Calculated properties

ZnEuAsF (space group P4/nmm) was studied in r²SCAN, where its conventional cell volume (Z = 2) equals 148.7 Å³ and its volume per atom equals 18.59 Å³.